compound; symmetry; system; functional; remark; result
BaPd2SnAs; I4/mmm; -; DFT-r2SCAN; -; "interband ε2 at 0.5 eV 42; interband ε2 at 0.75 eV 34; interband ε2 at 1 eV 28; interband ε2 at 1.25 eV 18; interband ε2 at 1.5 eV 13; interband ε2 at 2 eV 12"
Ba6OS15Ti5; No. 20; -; DFT-r2SCAN; -; bulk modulus B0 51 GPa
HfMnO6V2; No. 1; -; r2SCAN+U; -; "effective valence band density of states (300 K) 2.9e+20 cm^-3; valence-band separation Ev1 − Ev2 within the VBM spin channel 0.09 eV; absolute energy difference between the majority- and minority-spin VBMs 0.77 eV"
CdS; No. 186; interstitial cadmium (Cd_{i}), in the growth regime where the defect forms most readily; r2SCAN+rVV10 with HSE06 band edges; further charges may be stable; defect formation energy E^f for a mid-gap Fermi level 0.80 eV